Ba3CoRu2O9 (P-3m1)
functional: r2SCAN+U
largest phonon frequency in the Brillouin zone: 713 cm-1
arithmetic mean of the phonon frequencies: 302 cm-1
Θ_D from the first moment of the phonon DOS: 580 K
maximum phonon gap width Δω_max: 51 cm-1
vibrational zero-point energy: 56.2 meV atom⁻¹
isochoric specific heat capacity (298 K): 0.375 kJ/(kg K)

YVO4 (#63), native yttrium interstitial (Y(i))
functional: r2SCAN with HSE06 band edges
remark: further charges may be stable
luminescence band width at 300 K for capture of a hole by the defect with charge +2: 0.75 eV

Nb2AlN (#166)
functional: r²SCAN
formation enthalpy: -0.7 eV per atom

AuBrF2 (#52)
functional: r2SCAN+rVV10
NN Au–F separation: 1.95 angstrom
NN Au–Br separation: 2.41 angstrom